When trigonal Cl$_{6}$NiPt (space group P$\bar{3}$1c) is calculated with r²SCAN+U+rVV10, the m$_{h}$ (∥ ab) is 6.1 m₀ and the hole effective mass along the c axis is 5.8 m₀.
We ran DFT (r2SCAN) on Ba3Cu2Ga3 (space group C2/m) and found that its plasma frequency ω$_{p}$ is 3.00 eV, its rms band velocity at the Fermi level is 3.87 ×10⁵ m/s, its resistivity–mean free path product (ρλ) is 22.8 ×10⁻¹⁶ Ω m², its minimum plasma energy ħω_p is 2.23 eV, its maximum plasma frequency is 3.71 eV and its figure of merit ρλ along the optimal transport axis is 15.8 ×10⁻¹⁶ Ω m².
When orthorhombic CGe$_{3}$Si$_{2}$ (space group Imm2) is calculated with hybrid DFT (HSE06), the Debye temperature from elastic constants is 530.0 K.
We ran hybrid DFT (HSE06) on orthorhombic cadmium stannate (Cd$_{2}$SnO$_{4}$) (space group Pbam) (+2.4% equibiaxial strain in (100)) and found that its calculated bandgap energy is 1.98 eV.
When trigonal B$_{2}$MnO$_{8}$Si$_{2}$ (space group P$\bar{3}$) is calculated with r²SCAN+U, the rigidity modulus is 74 GPa and the modulus of elasticity in tension is 192 GPa.
When monoclinic Au$_{2}$La$_{6}$S (space group P2$_{1}$/c) is calculated with DFT (r2SCAN), the 3p orbital population per S atom (occupied states) is 4.4 and the S 3p-band center vs. E$_{F}$ (occupied states) is -4.54 eV.
When Sr2Cu3ZnAl4 (space group P-4m2) is calculated with DFT (r2SCAN), the atomic volume is 19.5 Å³/atom.
When rhombohedral F$_{6}$Rb$_{3}$Sb (space group R3) (-1% equibiaxial strain in (0001)) is calculated with SevenNet-l3i5 (machine-learned potential), the atomic volume is 21.9 Å³/atom.
We ran vdW-DF2 on monoclinic AlInSe$_{2}$ (space group Cm) and found that its incompressibility is 22 GPa.
When orthorhombic Ba$_{2}$Lu$_{2}$O$_{5}$ (space group Ima2) is calculated with B3LYP+SOC, the calculated bandgap energy is 4.14 eV.
When triclinic C$_{12}$H$_{15}$ClN$_{2}$OS (space group P$\bar{1}$) is calculated with r²SCAN+rVV10, the heat of formation is -0.13 eV per atom.
When triclinic Br$_{3}$CuFeI (space group P1) is calculated with r²SCAN+U+rVV10 shifted to the HSE06 gap, the calculated absorption onset relative to the band gap is 0.02 eV, the lowest photon energy with direct absorption coefficient α$_{dir}$ ≥ 10 μm⁻¹ is 2.09 eV, the α at 589 nm (direct transitions only) is 12 per μm and the theoretical maximum power conversion efficiency of a 0.5 μm thick solar cell from direct absorption is 22.3 %.
When Rb4SiO4 (space group P-1) is calculated with MS2, the calculated bandgap energy is 3.08 eV.
We ran DFT (r2SCAN) on Ca3IrSi3 (space group Cmcm) and found that its plasma frequency ω$_{p}$ is 2.96 eV, its rms band velocity at the Fermi level is 4.09 ×10⁵ m/s, its resistivity–mean free path product (ρλ) is 24.2 ×10⁻¹⁶ Ω m², its minimum plasma energy ħω_p is 1.58 eV, its maximum plasma frequency is 4.31 eV and its figure of merit ρλ along the optimal transport axis is 12.0 ×10⁻¹⁶ Ω m².
We ran DFT (r2SCAN) on the (0001) surface of MgScTa2N4 (space group P-3m1) and found that its vacuum work function is 3.40 eV.
We ran DFT (r2SCAN) on HfMnGe (space group P-62m) and found that its incompressibility is 125 GPa.